Calculated properties

Compound	Symmetry	Case	Theory	Remark	Result
CrNdGe3	P63/mmc, No. 194	-	r2SCAN	-	Δa/a (%) per 1% ΔV/V 0.26; relative change in cell parameter c (%) for a relative volume change of 1% 0.48
KAs4O6I	P6/mmm	at 300 K	r²SCAN+rVV10	-	50% quantile of the κL-weighted phonon frequency distribution for a 100 nm grain size 124 1/cm; 90% quantile of the κL-weighted phonon frequency distribution for a 100 nm grain size 229 1/cm
ScNi2SbO6	R3, No. 146	-	r²SCAN+U	-	11 component of the elastic stiffness tensor in Voigt notation 316 GPa; 12 component of the elastic stiffness tensor in Voigt notation 142 GPa; 13 component of the elastic stiffness tensor in Voigt notation 131 GPa; 33 component of the elastic stiffness tensor in Voigt notation 287 GPa; 44 component of the elastic stiffness tensor in Voigt notation 102 GPa; 14 component of the elastic stiffness tensor in Voigt notation -5.2 GPa
PbSrBr3Cl	Pmm2, No. 25	-	AM05	-	calculated electronic band gap 2.67 eV
ZrOxNy glass (O:N = 55:45)	-	-	r²SCAN+rVV10	a learned potential made the glass	k_min(300 K) in the Cahill-Pohl model 1.1 W/(m K); high-temperature amorphous limit of thermal conductivity (Cahill–Pohl) 1.3 W/(m K); longitudinal elastic wave speed 6.21 km s⁻¹; shear-wave velocity VS 3.24 km s⁻¹
In4Pd2Ir	I4/mmm, No. 139	-	r2SCAN	-	Vzz(Pd) -2.62 ×10²¹ V/m²; asymmetry parameter η of the Pd EFG tensor 0.88; magnitude of CQ(Pd) 41.8 MHz; frequency of the uppermost Pd NQR line 11.3 MHz; Vzz(In) 16.0 ×10²¹ V/m²; asymmetry parameter η of the In EFG tensor 0.61
Ga10Si2O19	Cmc21	-	r2SCAN	-	calculated electronic band gap 2.94 eV
Ag3PSe4	I-42m, No. 121	negative charge carriers (e⁻)	r²SCAN with spin–orbit coupling	The undoped crystal's own electrons and holes change the coefficient by 10 μV/K or more up to 10¹⁸ per cm³ at 900 K, and the second set's often at heavier doping and lower temperature too. Those values hang on the gap, and on giving electrons and holes the same relaxation time. r2SCAN usually makes a gap too narrow. HSE06 gives these bands a gap of 1.29 eV	(PF/τ)_max (300 K) 1.3 ×10¹⁰ W/(m K² s); (PF/τ)_max (600 K) 7.3 ×10¹⁰ W/(m K² s); (PF/τ)_max (900 K) 19 ×10¹⁰ W/(m K² s)